Computed values

DFT (PBEsol) gives platinum gold tin germanide (PtAuSn<sub>3</sub>Ge<sub>5</sub>) (space group #1) an average bond length from Ge to its 4 closest atoms of 2.704 Å.
DFT (PBE) gives SnSiGe (space group Pmma) (1 + 1 superlattice) an average bond length from Ge to its 4 closest atoms of 2.531 Å.